Computed values

Compound  Space group  Method  Static index of refraction (electronic only)  High-frequency dielectric constant  n(589 nm)  Birefringence Δn at long wavelengths  Birefringence Δn at 589 nm  Abbe's number
C26H20N2O8  P-1, triclinic  r2SCAN+rVV10 shifted to the HSE06 gap  1.81  3.28  1.87  0.522  0.596  18